Mo1 N1 Ta1 (space group #129), hole transport / r2SCAN + SOC (remark: The undoped crystal's own electrons and holes change the coefficient by 10 μV/K or more up to 10²¹ per cm³ at 300 K, up to 10²¹ at 600 K and up to 10²¹ at 900 K, and the second set's often at heavier doping and lower temperature too. Those values hang on the overlap, and on giving electrons and holes the same relaxation time. r2SCAN can close a real gap. HSE06 gives these bands no gap) / (S²σ/τ)_max at room temperature 0.13 ×10¹⁰ W/(m K² s) / (S²σ/τ)_max at T = 600 K 1.1 ×10¹⁰ W/(m K² s) / (S²σ/τ)_max at T = 900 K 2.6 ×10¹⁰ W/(m K² s)
alpha-yttrium pyrosilicate (space group #2), n-type carriers / HSE06 + SOC / (S²σ/τ)_max at room temperature 3.1 ×10¹⁰ W/(m K² s) / (S²σ/τ)_max at T = 600 K 7.1 ×10¹⁰ W/(m K² s) / (S²σ/τ)_max at T = 900 K 9.5 ×10¹⁰ W/(m K² s)
cuprite-type silver(I) oxide, n-type carriers / HSE06 + SOC / (S²σ/τ)_max at room temperature 3.0 ×10¹⁰ W/(m K² s) / (S²σ/τ)_max at T = 600 K 8.4 ×10¹⁰ W/(m K² s) / (S²σ/τ)_max at T = 900 K 15 ×10¹⁰ W/(m K² s)
F1 O3 Sb1 Se1 (space group #11), hole transport / r2SCAN + SOC / (S²σ/τ)_max at room temperature 25 ×10¹⁰ W/(m K² s) / (S²σ/τ)_max at T = 600 K 56 ×10¹⁰ W/(m K² s) / (S²σ/τ)_max at T = 900 K 71 ×10¹⁰ W/(m K² s)
Ga2 Se2 Te1 (space group #109), hole transport / r2SCAN + SOC / (S²σ/τ)_max at room temperature 6.1 ×10¹⁰ W/(m K² s) / (S²σ/τ)_max at T = 600 K 13 ×10¹⁰ W/(m K² s) / (S²σ/τ)_max at T = 900 K 18 ×10¹⁰ W/(m K² s)
K2NaInP2 (space group Ibam), electrons / HSE06 + SOC / maximum PF/τ at room temperature with a Seebeck coefficient of at least 100 μV/K in magnitude 1.7 ×10¹⁰ W/(m K² s) / maximum PF/τ at 600 K with a Seebeck coefficient of at least 100 μV/K in magnitude 6.1 ×10¹⁰ W/(m K² s)
Cs2Hg3Sn2S8 (space group P-1), electrons / HSE06 + SOC / (S²σ/τ)_max at room temperature 2.4 ×10¹⁰ W/(m K² s) / (S²σ/τ)_max at T = 600 K 6.7 ×10¹⁰ W/(m K² s) / (S²σ/τ)_max at T = 900 K 12 ×10¹⁰ W/(m K² s)
Pt1 S5 Ta1 (space group #63), hole transport / HSE06 + SOC / (S²σ/τ)_max at T = 900 K 1.3 ×10¹⁰ W/(m K² s)
Zr3Ni2Pd2Sb4 (space group Pm), electrons / HSE06 + SOC / (S²σ/τ)_max at room temperature 2.0 ×10¹⁰ W/(m K² s) / (S²σ/τ)_max at T = 600 K 4.8 ×10¹⁰ W/(m K² s) / (S²σ/τ)_max at T = 900 K 5.6 ×10¹⁰ W/(m K² s)
Ag1 Bi1 Mo2 O8 (space group #82), n-type carriers / r2SCAN + SOC / (S²σ/τ)_max at room temperature 11 ×10¹⁰ W/(m K² s) / (S²σ/τ)_max at T = 600 K 26 ×10¹⁰ W/(m K² s) / (S²σ/τ)_max at T = 900 K 34 ×10¹⁰ W/(m K² s)
As1 Hg1 P1 (space group #160), n-type carriers / HSE06 + SOC / (S²σ/τ)_max at room temperature 22 ×10¹⁰ W/(m K² s) / (S²σ/τ)_max at T = 600 K 66 ×10¹⁰ W/(m K² s) / (S²σ/τ)_max at T = 900 K 110 ×10¹⁰ W/(m K² s)
N5 Si3 Y1 (space group #19), hole transport / r2SCAN + SOC / (S²σ/τ)_max at room temperature 10 ×10¹⁰ W/(m K² s) / (S²σ/τ)_max at T = 900 K 13 ×10¹⁰ W/(m K² s)
mercury indium sulfide thiospinel, n-type carriers / r2SCAN + SOC / (S²σ/τ)_max at room temperature 1.2 ×10¹⁰ W/(m K² s) / (S²σ/τ)_max at T = 600 K 3.3 ×10¹⁰ W/(m K² s) / (S²σ/τ)_max at T = 900 K 5.9 ×10¹⁰ W/(m K² s)
Ba2MgP2 (space group Ibam), holes / r2SCAN + SOC (remark: The undoped crystal's own electrons and holes change the coefficient by 10 μV/K or more up to 10¹⁸ per cm³ at 900 K, and the second set's often at heavier doping and lower temperature too. Those values hang on the gap, and on giving electrons and holes the same relaxation time. r2SCAN usually makes a gap too narrow. HSE06 gives these bands a gap of 1.27 eV) / (S²σ/τ)_max at room temperature 11 ×10¹⁰ W/(m K² s) / (S²σ/τ)_max at T = 600 K 32 ×10¹⁰ W/(m K² s) / (S²σ/τ)_max at T = 900 K 47 ×10¹⁰ W/(m K² s)
olivine LiMgAsO4, n-type carriers / HSE06 + SOC / (S²σ/τ)_max at room temperature 2.9 ×10¹⁰ W/(m K² s) / (S²σ/τ)_max at T = 600 K 8.1 ×10¹⁰ W/(m K² s) / (S²σ/τ)_max at T = 900 K 15 ×10¹⁰ W/(m K² s)
Br5 In1 Sn2 (space group #140), n-type carriers / HSE06 + SOC / (S²σ/τ)_max at room temperature 7.5 ×10¹⁰ W/(m K² s) / (S²σ/τ)_max at T = 600 K 19 ×10¹⁰ W/(m K² s) / (S²σ/τ)_max at T = 900 K 33 ×10¹⁰ W/(m K² s)
Cu2 F8 Sr1 (space group #97), hole transport / r2SCAN + SOC (remark: The holes are so heavy that they may hop rather than move in bands, which the calculation assumes) / (S²σ/τ)_max at room temperature 9.2 ×10¹⁰ W/(m K² s) / (S²σ/τ)_max at T = 600 K 8.5 ×10¹⁰ W/(m K² s) / (S²σ/τ)_max at T = 900 K 6.6 ×10¹⁰ W/(m K² s)
Bi6 Ca1 O20 V4 (space group #2), hole transport / r2SCAN + SOC / (S²σ/τ)_max at room temperature 8.8 ×10¹⁰ W/(m K² s) / (S²σ/τ)_max at T = 600 K 9.2 ×10¹⁰ W/(m K² s) / (S²σ/τ)_max at T = 900 K 9.3 ×10¹⁰ W/(m K² s)
La2GeI2 (space group R-3m), electrons / r2SCAN + SOC (remark: The undoped crystal's own electrons and holes change the coefficient by 10 μV/K or more up to 10¹⁹ per cm³ at 600 K and up to 10²⁰ at 900 K, and the second set's often at heavier doping and lower temperature too. Those values hang on the gap, and on giving electrons and holes the same relaxation time. r2SCAN usually makes a gap too narrow. HSE06 gives these bands a gap of 0.60 eV) / (S²σ/τ)_max at room temperature 21 ×10¹⁰ W/(m K² s) / (S²σ/τ)_max at T = 600 K 39 ×10¹⁰ W/(m K² s) / (S²σ/τ)_max at T = 900 K 55 ×10¹⁰ W/(m K² s)
BiCuPtS3 (space group P212121), holes / r2SCAN + SOC (remark: The undoped crystal's own electrons and holes change the coefficient by 10 μV/K or more up to 10¹⁹ per cm³ at 600 K and up to 10²⁰ at 900 K, and the second set's often at heavier doping and lower temperature too. Those values, of which some even have their sign reversed, hang on the gap, and on giving electrons and holes the same relaxation time. r2SCAN usually makes a gap too narrow) / (S²σ/τ)_max at room temperature 11 ×10¹⁰ W/(m K² s) / (S²σ/τ)_max at T = 600 K 23 ×10¹⁰ W/(m K² s) / (S²σ/τ)_max at T = 900 K 26 ×10¹⁰ W/(m K² s)
Cu2 O2 Se1 Te1 Y2 (space group #99), hole transport / r2SCAN + SOC / (S²σ/τ)_max at room temperature 22 ×10¹⁰ W/(m K² s) / (S²σ/τ)_max at T = 600 K 53 ×10¹⁰ W/(m K² s) / (S²σ/τ)_max at T = 900 K 73 ×10¹⁰ W/(m K² s)
Ca1 N4 P2 (space group #9), n-type carriers / HSE06 + SOC / maximum PF/τ at room temperature with a Seebeck coefficient of at least 100 μV/K in magnitude 15 ×10¹⁰ W/(m K² s)
Bi2 Ge2 O7 (space group #12), n-type carriers / r2SCAN + SOC / (S²σ/τ)_max at room temperature 3.2 ×10¹⁰ W/(m K² s) / (S²σ/τ)_max at T = 600 K 8.7 ×10¹⁰ W/(m K² s) / (S²σ/τ)_max at T = 900 K 15 ×10¹⁰ W/(m K² s)
Ga2S3 (space group Imm2), electrons / r2SCAN + SOC / (S²σ/τ)_max at room temperature 7.4 ×10¹⁰ W/(m K² s) / (S²σ/τ)_max at T = 600 K 24 ×10¹⁰ W/(m K² s) / (S²σ/τ)_max at T = 900 K 46 ×10¹⁰ W/(m K² s)
YZnAsO (space group P4/nmm), holes / r2SCAN + SOC / (S²σ/τ)_max at room temperature 25 ×10¹⁰ W/(m K² s) / (S²σ/τ)_max at T = 600 K 61 ×10¹⁰ W/(m K² s) / (S²σ/τ)_max at T = 900 K 91 ×10¹⁰ W/(m K² s)
O4 Y2 (space group #12), hole transport / HSE06 + SOC / (S²σ/τ)_max at room temperature 24 ×10¹⁰ W/(m K² s) / (S²σ/τ)_max at T = 600 K 45 ×10¹⁰ W/(m K² s) / (S²σ/τ)_max at T = 900 K 54 ×10¹⁰ W/(m K² s)
Y4Al4O11 (space group P1), holes / HSE06 + SOC / (S²σ/τ)_max at room temperature 7.8 ×10¹⁰ W/(m K² s) / (S²σ/τ)_max at T = 600 K 15 ×10¹⁰ W/(m K² s) / (S²σ/τ)_max at T = 900 K 20 ×10¹⁰ W/(m K² s)
HfTiS4 (space group P2/m), holes / HSE06 + SOC / (S²σ/τ)_max at room temperature 15 ×10¹⁰ W/(m K² s) / (S²σ/τ)_max at T = 600 K 38 ×10¹⁰ W/(m K² s) / (S²σ/τ)_max at T = 900 K 67 ×10¹⁰ W/(m K² s)
O4 Sn1 Zr1 (space group #65), n-type carriers / HSE06 + SOC / (S²σ/τ)_max at room temperature 2.6 ×10¹⁰ W/(m K² s) / (S²σ/τ)_max at T = 600 K 7.3 ×10¹⁰ W/(m K² s) / (S²σ/τ)_max at T = 900 K 13 ×10¹⁰ W/(m K² s)
Cs2HgF4 (space group I4/mmm), holes / HSE06 + SOC / (S²σ/τ)_max at room temperature 24 ×10¹⁰ W/(m K² s) / (S²σ/τ)_max at T = 600 K 51 ×10¹⁰ W/(m K² s) / (S²σ/τ)_max at T = 900 K 68 ×10¹⁰ W/(m K² s)
Au2 F6 Pt1 (space group #14), n-type carriers / r2SCAN + SOC (remark: The undoped crystal's own electrons and holes change the coefficient by 10 μV/K or more up to 10¹⁹ per cm³ at 600 K and up to 10²⁰ at 900 K, and the second set's often at heavier doping and lower temperature too. Those values, of which some even have their sign reversed, hang on the gap, and on giving electrons and holes the same relaxation time. r2SCAN usually makes a gap too narrow. HSE06 gives these bands a gap of 1.52 eV) / (S²σ/τ)_max at room temperature 13 ×10¹⁰ W/(m K² s) / (S²σ/τ)_max at T = 600 K 27 ×10¹⁰ W/(m K² s) / (S²σ/τ)_max at T = 900 K 36 ×10¹⁰ W/(m K² s)
silver ditungstate (space group #2), hole transport / r2SCAN + SOC / (S²σ/τ)_max at room temperature 10 ×10¹⁰ W/(m K² s) / (S²σ/τ)_max at T = 600 K 12 ×10¹⁰ W/(m K² s) / (S²σ/τ)_max at T = 900 K 13 ×10¹⁰ W/(m K² s)